Computed values

HSE run on Mn6NO (R-3) (remark: not the ground state; doubtful) finished: cell volume V (hexagonal axes, Z = 3) = 223.2 Å³
GGA-PBE run on titanium aluminide (Cmcm) finished: cell volume V (Z = 4) = 132.3 Å³